Computed values

1. zinc-blende ZnS (F-43m): SCAN+rVV10 cell volume V 153.9 Å³, number of formula units Z 4, volume per atom 19.24 Å³
2. GeTe (P3m1): r²SCAN+rVV10 cell volume V 61.77 Å³, number of formula units Z 1, volume per atom 30.88 Å³